Mg5RhAg4 [P4/mmm] / DFT-r2SCAN / volume of the conventional unit cell (10 atoms) 173.1 Å³
Ti₂RuFe₂IrGa₂ [P4̄m2, No. 115] / MACE-MPA-0 (machine-learned potential) / unit cell volume (Z = 1) 108.2 Å³ / volume per atom 13.52 Å³
FeAl₂Ge [Pmma, No. 51] / DFT-r2SCAN / unit-cell volume (32 atoms) 495.0 Å³
Co7Cu [Fm-3m] / DFT-PBEsol / unit cell volume (32 atoms) 335.8 Å³ / volume per atom 10.49 Å³
YGa₃ [Pm3̄m, No. 221] / DFT-PBEsol / volume of the unit cell 74.53 Å³ / number of formula units Z 1 / volume per atom 18.63 Å³
sodium hydroselenide (NaHSe) [P2₁/m, No. 11] / SevenNet-0+D3(BJ) (machine-learned potential) / unit cell volume 108.1 Å³ / number of atoms in the cell 6
Y₂AuCu₃ [P4mm, No. 99] / PET-OMat-S (machine-learned potential) / cell volume 111.9 Å³ / number of formula units Z 1
Sr₂TaZrO₆ [R3̄, No. 148] / MACE-MPA-0 (machine-learned potential) / cell volume (hexagonal axes, 30 atoms) 415.7 Å³
Ag3Au2Bi [R32] / DFT (LDA) / conventional cell volume (hexagonal axes, Z = 3) 325.1 Å³
Ti₂Pd₂GeSi [R3m, No. 160] / B3LYP / cell volume (hexagonal axes, 36 atoms) 626.4 Å³
Mg₄CdO₅ [R3̄m, No. 166] / MACE-MPA-0 (machine-learned potential) / unit-cell volume (hexagonal axes) 312.5 Å³ / number of formula units Z 3 / volume per atom 10.42 Å³
Ba₂MgMoO₆ [Fm3̄m, No. 225] / r²SCAN+D3(BJ) / volume of the unit cell (Z = 4) 525.4 Å³ / volume per atom 13.13 Å³